Simulation summary

When AsBiLa2 (R-3m) is calculated with PBEsol, the cell volume V (hexagonal axes, Z = 3) is 380.0 Å³.
We ran r2SCAN on LiO4V2 spinel and found that its volume of the unit cell (56 atoms) is 558.0 Å³.
When AgBa2HfLiO8Sc2Sr2Te2 (I-4m2) is calculated with r2SCAN, the unit cell volume (Z = 2) is 660.1 Å³ and the volume per atom is 17.37 Å³.
We ran HSE06 on strontium molybdate (P21/c) and found that its unit cell volume (Z = 4) is 379.4 Å³ and its volume per atom is 15.81 Å³.
We ran EAM (force field) on Pd7Ta (C2/m) and found that its unit cell volume is 243.6 Å³, its number of atoms in the cell is 16 and its volume per atom is 15.23 Å³.
When LaO4Y (Cm) is calculated with PET-OMat-S+D3(BJ) (machine-learned potential), the volume of the unit cell (Z = 2) is 168.8 Å³.
We ran GFN1-xTB (tight binding) on CuAu-ordered GaAlAs2 (P-4m2) and found that its unit-cell volume is 91.20 Å³ and its number of atoms in the cell is 4.
We ran PBEsol on Nb2IrAl3 (P63/mmc) and found that its cell volume is 183.2 Å³ and its number of formula units Z is 2.
We ran PBEsol on CoK2O4Ti (Pmm2) and found that its unit cell volume is 94.91 Å³ and its number of formula units Z is 1.
When O8P2Pb2Sn (C2/c) is calculated with vdW-DF3-opt2, the unit-cell volume is 720.2 Å³, the number of formula units Z is 4 and the volume per atom is 13.85 Å³.
When As2Co2Sr (I4/mmm) is calculated with PBEsol, the unit cell volume (10 atoms) is 175.5 Å³.
We ran r²SCAN+SOC on Ag5AuCa2Ga4 (Immm) and found that its volume of the unit cell is 465.3 Å³ and its number of formula units Z is 2.
We ran r²SCAN+rVV10 on α-NaFeO2-type potassium bismuth sulfide and found that its cell volume V (hexagonal axes) is 321.7 Å³ and its number of atoms in the cell is 12.
When At5I3Pb4 (Cm) is calculated with rVV10, the unit cell volume is 1064 Å³, the number of formula units Z is 2 and the volume per atom is 44.32 Å³.
When AsNaS2 (P21/c) is calculated with r²SCAN+rVV10, the volume of the unit cell is 350.1 Å³, the number of formula units Z is 4 and the volume per atom is 21.88 Å³.
When Li7O16W5 (P1) is calculated with r²SCAN+U, the unit cell volume (Z = 1) is 292.9 Å³.
When AuInPd2 (P4/mmm) is calculated with LDA, the cell volume (4 atoms) is 62.99 Å³.
When Cs2Ge3S8Zn (P21/c) is calculated with HSE06 (remark: it relaxed far from the starting structure), the conventional cell volume (Z = 4) is 1693 Å³ and the volume per atom is 30.23 Å³.
We ran MACE-MPA-0 (machine-learned potential) on NiGaSe2 (Amm2) and found that its volume of the conventional unit cell (Z = 8) is 680.8 Å³ and its volume per atom is 21.28 Å³.
We ran r2SCAN on CsHIF7 (P-1) and found that its unit cell volume (Z = 2) is 331.8 Å³ and its volume per atom is 16.59 Å³.
When LiOSc3 (Pm-3m) is calculated with r2SCAN, the cell volume (5 atoms) is 87.90 Å³.
We ran PET-OMat-S (machine-learned potential) on CN2Ti6Zr3 (C2/m) and found that its cell volume V is 370.6 Å³ and its number of formula units Z is 2.
When LaCo2BGe (I4mm) is calculated with r2SCAN, the unit cell volume (Z = 2) is 152.7 Å³.
We ran MACE-MPA-0 (machine-learned potential) on Ag2Cr2Se6Ti (P-31m) and found that its cell volume V (Z = 1) is 235.6 Å³.